Calculations on W2MoS3Se3 [Cm] with r2SCAN+D3(BJ) yield a unit cell volume (18 atoms) of 347.9 Å³.
Calculations on Mg4RhAu3 [Im-3m, cubic] with DFT-LDA yield a volume of the unit cell (Z = 2) of 256.0 Å³.
Calculations on W2Ru3Ir3 [P-6m2, hexagonal] with DFT (PBEsol) yield a conventional cell volume of 112.4 Å³ and a number of formula units Z of 1.
Calculations on InAs (indium arsenide) [P4_2/mnm, tetragonal] with DFT (r2SCAN) yield a unit cell volume of 240.3 Å³ and a number of atoms in the cell of 8.
Calculations on ferroelectric orthorhombic hafnium oxide with MACE-MPA-0 (machine-learned potential) yield a volume of the conventional unit cell of 134.9 Å³ and a number of atoms in the cell of 12.
With DFT (PBEsol), we obtain for CO2 (carbon dioxide) [P6_222, hexagonal] a volume of the unit cell of 72.50 Å³ and a number of formula units Z of 3.
With HISS, we obtain for Li2Na2HfTe4 [C222, orthorhombic] a volume of the unit cell of 973.8 Å³ and a number of formula units Z of 2.
With PET-OMAD-S (machine-learned potential), we obtain for Lu5InWO12 [P1, triclinic] a volume of the conventional unit cell of 243.3 Å³ and a number of formula units Z of 1.
Calculations on TaRh [P4/mmm, tetragonal] with hybrid DFT (HSE06) yield a volume of the unit cell (2 atoms) of 30.99 Å³.
Calculations on MgGaGeN3 [P21] with hybrid DFT (HSE06) yield a cell volume V of 139.1 Å³, a number of formula units Z of 2 and a volume per atom of 11.59 Å³.
With SevenNet-0 (machine-learned potential), we obtain for HoPtBi [P4_2/mmc, tetragonal] a cell volume V (Z = 2) of 155.4 Å³.
Calculations on CuZr [Cm] with DFT (PBEsol) yield a volume of the unit cell of 270.3 Å³ and a number of atoms in the cell of 16.